Compound	Space group	Method	Result
Sc2GeO5	#15	DFT (r2SCAN)	unit-cell volume 797.4 Å³; number of atoms in the cell 64; volume per atom 12.46 Å³
Sc5Hf2Ta3Os10	I4/mmm	DFT (PBEsol)	cell volume V (Z = 2) 640.4 Å³; volume per atom 16.01 Å³
cubic strontium stannate	-	DFT (r2SCAN)	volume of the unit cell (Z = 1) 66.90 Å³
ordered Sn0.125Si0.875	#160	BEEF-vdW	unit-cell volume (hexagonal axes, 24 atoms) 531.0 Å³
LiN	#71	DFT (r2SCAN)	unit cell volume 137.4 Å³; number of formula units Z 8
Ba3Lu2S6	I4/mmm	r2SCAN-L	unit cell volume (Z = 2) 640.2 Å³
TlAsSe2	P21/c	optB86b-vdW	volume of the conventional unit cell (Z = 16) 1755 Å³
D022 NbPd3	-	DFT (PBE)	unit cell volume 124.8 Å³; number of formula units Z 2
zinc-blende lanthanum nitride	-	MS2	unit cell volume (Z = 4) 172.7 Å³
Cd3ZnSe4	#156	DFT (PBE)	unit cell volume 226.1 Å³; number of formula units Z 1
ZrTi2CuIn2	I4/mmm	DFT (PBEsol)	unit cell volume 428.1 Å³; number of formula units Z 4
LaRu3B2	#191	DFT (r2SCAN)	cell volume 81.36 Å³; number of formula units Z 1; volume per atom 13.56 Å³